Simulation summary

Calculations on pseudolyonsite (copper(II) orthovanadate) with r2SCAN+U yield a net moment per formula unit of 0.00 μB. Calculations on TcYN3 (space group R3c) with DFT-r2SCAN yield a magnetic moment of 0.00 μB/formula unit.